DFT results

According to DFT (r2SCAN), VAlB [Cmcm] has a DOS(EF) of 0.52 per eV per atom.
According to DFT (r2SCAN), Sc₂AsSe [Pmmn] has a DOS(EF) of 0.37 per eV per atom.
According to DFT (r2SCAN), TiMnAu4 [P4/mmm] has a DOS(EF) of 0.43 per eV per atom.
According to DFT (r2SCAN), HfZrIn2 [P4/mmm] has a DOS(EF) of 0.56 per eV per atom.
At the DFT (r2SCAN) level, NaTlN [C2/m] shows a DOS(EF) of 0.32 per eV per atom.
At the DFT (r2SCAN) level, BaPt5Si2 [Immm] shows a DOS(EF) of 0.37 per eV per atom.
According to DFT (r2SCAN), ordered Mg₀.₂₅Zn₀.₇₅Ni [P4/mmm] has a DOS(EF) of 0.27 per eV per atom.
According to DFT (r2SCAN), Mg₄In₂Sn₃ [P-1] has a DOS(EF) of 0.38 per eV per atom.
According to DFT (r2SCAN), Sc2IrCu [P4/mmm] has a DOS(EF) of 0.54 per eV per atom.
At the DFT (r2SCAN) level, Sr₂PdScO₆ [P2₁/c] shows a DOS(EF) of 0.44 per eV per atom.
At the DFT (r2SCAN) level, BaCuAl₆ [P4/mmm] shows a DOS(EF) of 0.29 per eV per atom.
At the r2SCAN+U level, Ba₃CuFe₂O₉ [C2/m] shows a DOS(EF) of 0.33 per eV per atom.
At the DFT (r2SCAN) level, Pd2Ag8Au [C2/m] shows a DOS(EF) of 0.28 per eV per atom.
At the DFT (r2SCAN) level, MgRh₃Al₂ [P-3m1] shows a DOS(EF) of 0.21 per eV per atom.
According to r2SCAN+rVV10, La₃CBi [Pm-3m] has a DOS(EF) of 0.73 per eV per atom.
According to DFT (r2SCAN), Sc₄CoIr [C2/c] has a DOS(EF) of 0.63 per eV per atom.